Computed values

When Pd3In2Bi2 (R-3m) is calculated with r2SCAN+rVV10, the ħω_p is 5.04 eV, the Fermi velocity vF (rms) is 7.29 ×10⁵ m/s, the ρ0λ product is 14.6 ×10⁻¹⁶ Ω m², the minimum plasma energy ħω_p is 4.80 eV, the ωp,max is 5.16 eV and the product of resistivity and electron mean free path along the most favourable axis is 14.0 ×10⁻¹⁶ Ω m².
We ran DFT (r2SCAN) on ZrNiAs (P-6m2) and found that its ħω_p is 4.19 eV, its Fermi velocity vF (rms) is 4.05 ×10⁵ m/s, its ρ0λ product is 12.1 ×10⁻¹⁶ Ω m², its minimum plasma energy ħω_p is 4.01 eV, its ωp,max is 4.52 eV and its product of resistivity and electron mean free path along the most favourable axis is 9.75 ×10⁻¹⁶ Ω m².
When Nb6W5Al (Immm) is calculated with DFT (r2SCAN), the ħω_p is 4.54 eV, the Fermi velocity vF (rms) is 4.81 ×10⁵ m/s, the ρ0λ product is 12.3 ×10⁻¹⁶ Ω m², the minimum plasma energy ħω_p is 4.19 eV, the ωp,max is 4.70 eV and the product of resistivity and electron mean free path along the most favourable axis is 11.1 ×10⁻¹⁶ Ω m².
When Mg3MnRh3 (R-3m) is calculated with DFT (r2SCAN), the ħω_p is 4.18 eV, the Fermi velocity vF (rms) is 5.23 ×10⁵ m/s, the ρ0λ product is 15.4 ×10⁻¹⁶ Ω m², the minimum plasma energy ħω_p is 4.05 eV, the ωp,max is 4.24 eV and the product of resistivity and electron mean free path along the most favourable axis is 15.0 ×10⁻¹⁶ Ω m².